crystal  symmetry  theory  absorption of a small sphere in water (400 to 700 nm) [μm²/μm³]  absorption of a small sphere in water (700 to 1350 nm) [μm²/μm³]
Pt9Sn2Bi  P4/mmm  DFT-r2SCAN  8.7  2.3
NbPdCu₂  Pmmn, #59  DFT-r2SCAN  12  3.7
Zr₃Ti₃GeSi₂  P6̄2m, #189  DFT-r2SCAN  15  3.9
Mg₂Ag₂Au  C2/m, #12  DFT-r2SCAN  17  2.2
Pt₂ZnAl₃  Pmc2₁, #26  DFT-r2SCAN  12  6.4
CaYZnIn  F-43m  DFT-r2SCAN  14  8.8
NbMoCo  Fddd  DFT-r2SCAN  9.1  3.2
YRhZn₃  P2₁/m, #11  DFT-r2SCAN  16  4.6
Sr₂Au₇Bi  P4̄m2, #115  DFT-r2SCAN  27  5.2
Zr₃Ge₂  P4/mbm, #127  DFT-r2SCAN  14  6.2
LaY₂In  P4/mmm, #123  DFT-r2SCAN  16  4.9
BaAgInSn₂  I4̄m2, #119  DFT-r2SCAN  13  5.8
AgSn₂Se₄  Fd3̄m, #227  r²SCAN+rVV10  6.1  3.1
Sc₂Ir₃Si  R3̄m, #166  DFT-r2SCAN  14  3.6
Sc₄SbPSe₂  P2/m, #10  DFT-r2SCAN  14  12
AgZn3Ga3  P63/m  DFT-r2SCAN  4.0  0.98
TiPd₂Pt₉  P4/mmm, #123  DFT-r2SCAN  12  2.4
NiPdAuIn  Pmmm, #47  DFT-r2SCAN  17  3.9
Sr₂AuGe  P2₁/m, #11  DFT-r2SCAN  25  5.1
ScNi₄Ir  F4̄3m, #216  DFT-r2SCAN  13  3.4
Ta₃Mo₂B₆  Cmmm, #65  DFT-r2SCAN  15  4.5
CaPt₂InSn  P2₁/m, #11  DFT-r2SCAN  27  4.4
L21 Co₂TiAl  -  DFT-r2SCAN  7.8  4.9
TlEuS2  R-3m  r²SCAN+rVV10  3.1  14
Zr₂TaFe  P4mm, #99  DFT-r2SCAN  13  3.5
CaSc₃Pt₈  R3m, #160  DFT-r2SCAN  12  4.0
Bi₂InS₄  Pbam, #55  DFT-r2SCAN  6.0  6.2
Ca₃In₁₁  Immm, #71  DFT-r2SCAN  10  3.6
BaNi₂P₄  Immm, #71  DFT-r2SCAN  16  8.1
CaPdZn₂Ga  Imm2, #44  DFT-r2SCAN  31  3.6
Sc₃Zr₂NbN₆  C2/m, #12  DFT-r2SCAN  43  4.6
RhHf₂N₂  I4/mmm, #139  DFT-r2SCAN  17  9.2